Calculated properties

DFT-r2SCAN gives strontium zinc phosphide (SrZn2P2) (No. 164) an isochoric heat capacity (50 K) of 33.5 J/(mol K), an isochoric heat capacity (100 K) of 74.0 J/(mol K), an isochoric heat capacity (200 K) of 106.0 J/(mol K), an isochoric heat capacity (298 K) of 115.5 J/(mol K), an isochoric heat capacity (600 K) of 122.5 J/(mol K) and an isochoric heat capacity (1000 K) of 124.0 J/(mol K).
r2SCAN+rVV10 predicts that C8H10CoN4O6S2 (No. 2) has an isochoric heat capacity (50 K) of 62 J/(mol K), an isochoric heat capacity (100 K) of 143 J/(mol K), an isochoric heat capacity (200 K) of 254 J/(mol K), an isochoric heat capacity (298 K) of 341 J/(mol K), an isochoric heat capacity (600 K) of 521 J/(mol K) and an isochoric heat capacity (1000 K) of 629 J/(mol K).